First-principles data

C40 TaSi2 (P6422) by DFT-LDA -> conventional cell volume 127.4 Å³, number of formula units Z 3
zinc-blende CdS (F-43m) by DFT-LDA -> unit cell volume 192.4 Å³, number of formula units Z 4, volume per atom 24.05 Å³
triclinic AlBe2F14H4InNNa2Tl3 (P1) by r²SCAN -> unit cell volume 361.5 Å³, number of formula units Z 1
monoclinic Mn2O9P2Ra (C2) by r2SCAN+U -> cell volume 381.6 Å³, number of formula units Z 2, volume per atom 13.63 Å³
CsLaP4O12 (P21) by r2SCANh -> cell volume V 591.8 Å³, number of atoms in the cell 36, volume per atom 16.44 Å³
trigonal GeO8Si3 (P3m1) by DFT-LDA -> unit-cell volume 212.7 Å³, number of formula units Z 1
monoclinic AuLiSe2 (C2/m) by r2SCAN+rVV10 -> unit cell volume (8 atoms) 173.3 Å³
orthorhombic AsCsSb (Fmmm) by r2SCAN+rVV10 -> unit-cell volume (Z = 8) 1090 Å³